First-principles data

| Formula | Space group | Theory | Result |
|---|---|---|---|
| orthorhombic intermetallic Zr<sub>2</sub>Co<sub>3</sub>Cu<sub>4</sub> | Fmmm | r²SCAN+SOC | orbital moment of Zr for c-axis magnetisation -0.001 μB; Zr orbital moment for magnetization along the b axis -0.005 μB |
| monoclinic intermetallic Zr<sub>2</sub>Cr<sub>3</sub>Fe | C2/m | r²SCAN+SOC | Zr orbital moment for magnetization along the b axis -0.006 μB |
| monoclinic RaCoTeO<sub>6</sub> | C2 | r²SCAN+SOC | Co orbital moment for magnetization along [1 0 −0.83] 0.017 μB; Co orbital moment for magnetization along the b axis 0.031 μB |
| tetragonal intermetallic Cr<sub>2</sub>Pt<sub>9</sub>Au | P4/mmm | r²SCAN+SOC | orbital moment of Cr for c-axis magnetisation 0.096 μB; orbital magnetic moment of chromium with spins along [110] 0.107 μB |
| tetragonal intermetallic CoNi<sub>2</sub> | I4/mmm | r²SCAN+SOC | orbital moment of Co for c-axis magnetisation 0.083 μB; orbital moment of Ni for c-axis magnetisation 0.046 μB; orbital magnetic moment of cobalt with spins along the a axis 0.066 μB; orbital magnetic moment of nickel with spins along the a axis 0.041 μB |
| Zr2Mo3Co | P63/mmc | r²SCAN+SOC | orbital magnetic moment of zirconium with spins along the a axis 0.000 μB; orbital magnetic moment of cobalt with spins along the a axis 0.088 μB; orbital moment of Zr for c-axis magnetisation -0.002 μB; orbital moment of Co for c-axis magnetisation 0.077 μB |
| cubic intermetallic TiMnFeSn | F-43m | r²SCAN+SOC | orbital magnetic moment of titanium with spins along the a axis -0.018 μB; orbital magnetic moment of manganese with spins along the a axis 0.013 μB; orbital magnetic moment of iron with spins along the a axis 0.060 μB |
| tetragonal Ta<sub>2</sub>FeCoRh<sub>2</sub>Zn<sub>2</sub> | P-4m2 | r²SCAN+SOC | orbital moment of Ta for c-axis magnetisation -0.010 μB; orbital moment of Co for c-axis magnetisation 0.064 μB; orbital magnetic moment of tantalum with spins along the a axis -0.009 μB; orbital magnetic moment of cobalt with spins along the a axis 0.061 μB |
| Cr4CoIr3 | I4/mmm | r²SCAN+SOC | orbital magnetic moment of cobalt with spins along the a axis 0.064 μB; Cr orbital moment for magnetization along the b axis 0.028 μB |
| Ni2Cu | I4/mmm | r²SCAN+SOC | orbital moment of Ni for c-axis magnetisation 0.044 μB; orbital magnetic moment of nickel with spins along the a axis 0.052 μB |
| V2Fe2Co2GaAl | P-4m2 | r²SCAN+SOC | orbital moment of Co for c-axis magnetisation 0.041 μB; orbital magnetic moment of cobalt with spins along [1 −1 0] 0.041 μB |
| cubic intermetallic NbVZn<sub>4</sub> | F-43m | r²SCAN+SOC | orbital magnetic moment of niobium with spins along the a axis -0.034 μB; orbital magnetic moment of vanadium with spins along the a axis -0.033 μB |
| tetragonal iron platinum indium oxide (FePtInO<sub>6</sub>) | P4<sub>2</sub>nm | r²SCAN+SOC | orbital moment of Fe for c-axis magnetisation 0.019 μB; orbital moment of Pt for c-axis magnetisation 0.064 μB; orbital magnetic moment of iron with spins along the a axis 0.014 μB; orbital magnetic moment of platinum with spins along the a axis 0.056 μB |
| hexagonal intermetallic Mn<sub>3</sub>Ni | P6<sub>3</sub>/mmc | r²SCAN+SOC | Ni orbital moment for magnetization along the b axis 0.015 μB; orbital moment of Ni for c-axis magnetisation 0.020 μB |
| TiCu9In2 | R-3m | r²SCAN+SOC | orbital magnetic moment of titanium with spins along the a axis -0.018 μB |
| orthorhombic C<sub>5</sub>H<sub>5</sub>CuN<sub>3</sub>O<sub>5</sub> | Pnma | r²SCAN+SOC | Cu orbital moment for magnetization along the b axis 0.021 μB; orbital moment of Cu for c-axis magnetisation 0.047 μB |
| tetragonal intermetallic NiRhPd<sub>2</sub> | P4/mmm | r²SCAN+SOC | orbital moment of Ni for c-axis magnetisation 0.087 μB; orbital magnetic moment of nickel with spins along the a axis 0.071 μB |
| TiFeRhPt | I-4m2 | r²SCAN+SOC | orbital moment of Ti for c-axis magnetisation -0.003 μB; orbital moment of Pt for c-axis magnetisation 0.033 μB |
| TlBiVI6 | P312 | r²SCAN+SOC | V orbital moment for magnetization along [0 −0.03 1] 0.002 μB; I orbital moment for magnetization along [0 −0.03 1] 0.003 μB; orbital magnetic moment of vanadium with spins along [210] 0.004 μB; orbital magnetic moment of iodine with spins along [210] 0.002 μB |
| tetragonal intermetallic TiFe<sub>2</sub>Zn | P4/mmm | r²SCAN+SOC | orbital magnetic moment of titanium with spins along the a axis -0.015 μB |
| cubic niobium cobalt carbide (Nb<sub>3</sub>Co<sub>3</sub>C) | Fd-3m | r²SCAN+SOC | orbital magnetic moment of niobium with spins along the a axis -0.005 μB |
| platinum vanadium selenide (PtVSe₄) | Cm, monoclinic | r²SCAN+SOC | Pt orbital moment for magnetization along the b axis 0.001 μB; V orbital moment for magnetization along the b axis -0.016 μB; Pt orbital moment for magnetization along [−0.12 0 1] 0.003 μB; V orbital moment for magnetization along [−0.12 0 1] -0.014 μB |
| rhombohedral magnesium manganese oxide (Mg<sub>2</sub>Mn<sub>3</sub>O<sub>8</sub>) | R-3m | r²SCAN+SOC | orbital magnetic moment of manganese with spins along the a axis -0.014 μB |
| tetragonal vanadium platinum germanide (VPt<sub>5</sub>Ge) | P4/mmm | r²SCAN+SOC | orbital moment of V for c-axis magnetisation 0.070 μB; orbital magnetic moment of vanadium with spins along the a axis 0.081 μB |
| Co2Ni | Cmcm | r²SCAN+SOC | orbital magnetic moment of cobalt with spins along the a axis 0.074 μB; orbital magnetic moment of nickel with spins along the a axis 0.038 μB; Co orbital moment for magnetization along the b axis 0.068 μB; Ni orbital moment for magnetization along the b axis 0.039 μB |
| TaCo4Pd | F-43m | r²SCAN+SOC | orbital magnetic moment of tantalum with spins along the a axis -0.024 μB; orbital magnetic moment of cobalt with spins along the a axis 0.088 μB; orbital magnetic moment of palladium with spins along the a axis -0.005 μB |
| cubic intermetallic MgMnNiRh | F-43m | r²SCAN+SOC | orbital magnetic moment of manganese with spins along the a axis 0.010 μB; orbital magnetic moment of nickel with spins along the a axis 0.029 μB; orbital magnetic moment of rhodium with spins along the a axis 0.003 μB |
| orthorhombic copper manganese sulfide (Cu<sub>2</sub>MnS<sub>3</sub>) | Cmc2<sub>1</sub> | r²SCAN+SOC | orbital moment of Cu for c-axis magnetisation 0.027 μB; Cu orbital moment for magnetization along the b axis 0.027 μB |
| orthorhombic BaMnO<sub>2</sub>I | Cmcm | r²SCAN+SOC | Mn orbital moment for magnetization along the b axis -0.018 μB; I orbital moment for magnetization along the b axis 0.000 μB |
| triclinic C<sub>20</sub>H<sub>24</sub>CuN<sub>18</sub>O<sub>8</sub> | P-1 | r²SCAN+SOC | Cu orbital moment for magnetization along [1 −0.35 0.55] 0.022 μB; Cu orbital moment for magnetization along [1 −0.33 −0.79] 0.028 μB |
| tetragonal intermetallic Ta<sub>2</sub>VCo<sub>9</sub> | P4/mmm | r²SCAN+SOC | orbital moment of V for c-axis magnetisation -0.014 μB; orbital magnetic moment of vanadium with spins along the a axis -0.010 μB |
| orthorhombic intermetallic SrCoGa<sub>2</sub> | Cmcm | r²SCAN+SOC | orbital moment of Co for c-axis magnetisation 0.097 μB; orbital magnetic moment of cobalt with spins along the a axis 0.082 μB |